Computed values

- tetragonal Fe2Ni3Cu in P4/mmm: PBEsol cell volume 64.58 Å³, number of atoms in the cell 6
- Mg5Pd4Pt in P4/mmm: r2SCAN volume of the unit cell 155.8 Å³, number of formula units Z 1, volume per atom 15.58 Å³
- hexagonal InGeSb in P63mc: rSCAN cell volume V 160.2 Å³, number of atoms in the cell 6
- GeSeS in P42/nmc: r2SCAN+D4 unit cell volume 601.0 Å³, number of formula units Z 8, volume per atom 25.04 Å³
- Li2Ga2Se3S in Fmm2: r2SCAN cell volume 663.5 Å³, number of atoms in the cell 32
- spodumene (LiAlSi2O6): r2SCAN+rVV10 cell volume 386.8 Å³, number of formula units Z 4
- tetragonal BaAuCdGe2 in I-4m2: SCAN+rVV10 conventional cell volume (Z = 2) 228.8 Å³
- rhombohedral Ge4Si3C in R3m: GFN1-xTB (tight binding) volume of the conventional unit cell (hexagonal axes) 495.1 Å³, number of formula units Z 3
- tetragonal CsAgC2 in P42/mmc: vdW-DF2 conventional cell volume 256.1 Å³, number of atoms in the cell 8
- tetragonal Cs2SrPbBi2 in P-4m2: HSE12 cell volume (6 atoms) 287.3 Å³
- trigonal CaMg2PBi in P3m1: LDA unit cell volume (Z = 1) 122.2 Å³
- cubic Ba3Al2O5Cl2 in I213: r2SCAN unit-cell volume 926.4 Å³, number of formula units Z 4
- hexagonal ScNi5 in P6/mmm: MACE-MPA-0 (machine-learned potential) conventional cell volume (Z = 1) 77.60 Å³
- ThTe3 in P21/m: r2SCAN+rVV10 cell volume 285.7 Å³, number of formula units Z 2, volume per atom 35.71 Å³
- cubic ordered AuIn0.5Ga1.5 in Pn-3m: r2SCAN unit cell volume 243.8 Å³, number of atoms in the cell 12
- orthorhombic ordered FrBr0.8I0.2 in Immm: PBEsol unit-cell volume 1026 Å³, number of atoms in the cell 20
- orthorhombic SrPbO3 in Pnma: r2SCANh volume of the unit cell (Z = 4) 291.2 Å³
- tetragonal Pd5PtAg4 in P4/mmm: r2SCAN unit cell volume 158.1 Å³, number of formula units Z 1
- trigonal BaYCu2Pb2 in P-3m1: MS-B86bl unit cell volume 159.4 Å³, number of atoms in the cell 6
- monoclinic cadmium hafnate in Cm: PBE volume of the unit cell 257.9 Å³, number of formula units Z 4
- TiSnS4 in P21/c: r2SCAN volume of the conventional unit cell 232.8 Å³, number of formula units Z 2, volume per atom 19.40 Å³
- trigonal TaWMo2N4 in P-3m1: SevenNet-0 (machine-learned potential) volume of the conventional unit cell 83.92 Å³, number of atoms in the cell 8
- monoclinic zirconium oxide in P21/c: SevenNet-l3i5 (machine-learned potential) cell volume V (Z = 4) 146.8 Å³, volume per atom 12.24 Å³
- trigonal ordered InSe0.5S0.5 in P3m1: rVV10 cell volume 231.1 Å³, number of atoms in the cell 8